DFT results

At the MACE-MPA-0 (machine-learned potential) level, CsScCdBr6 (space group P312) shows a cell volume of 372.4 Å³ and a number of atoms in the cell of 9. At the PBE+D3 level, CuAu-ordered GaInSb2 (space group P-4m2) shows a cell volume of 131.6 Å³, a number of atoms in the cell of 4 and a volume per atom of 32.89 Å³. At the MACE-MPA-0 (machine-learned potential) level, Zr4GeSi (space group I422) shows a cell volume (12 atoms) of 237.2 Å³. According to DFT (r2SCAN), Sm2Re3Si5 (space group P4/mnc) has a cell volume of 677.6 Å³ and a number of atoms in the cell of 40. At the HSE12s level, Ta2C (space group P-31m) shows a cell volume of 123.1 Å³ and a number of atoms in the cell of 9. At the DFT (r2SCAN) level, Bi3Rh3O11 (space group Pn-3) shows a cell volume (Z = 4) of 809.2 Å³. According to hybrid DFT (HSE06), AgMg2InSe4 (space group Cm) has a cell volume of 436.6 Å³, a number of atoms in the cell of 16 and a volume per atom of 27.29 Å³. At the PBE+D3(BJ) level, Nb2WMoS8 (space group Pmm2) shows a cell volume of 216.6 Å³ and a number of formula units Z of 1.